Calculated properties

Crystal & Space group & Method & Result & measured \\
\hline
tantalum(IV) chloride & C2/m & r²SCAN+rVV10 & energy above the ground-state hull 8 meV per atom; cohesive energy (E_coh) 4.35 eV/atom; density 4.43 g/cc; formation energy with SOC -1.626 eV/atom & density 4.35 g/cm³ (monoclinic), formation enthalpy -705 kJ/mol (monoclinic, 298 K) \\
Sc2NiPt2Zn & Ibam & r²SCAN & V_zz(Sc) 0.92 ×10²¹ V/m²; Sc-site field-gradient asymmetry parameter 0.08; magnitude of C_Q(Sc) 4.87 MHz; highest pure quadrupole resonance frequency of scandium 1.04 MHz; V_zz(Ni) -0.90 ×10²¹ V/m²; Ni-site field-gradient asymmetry parameter 0.72 & - \\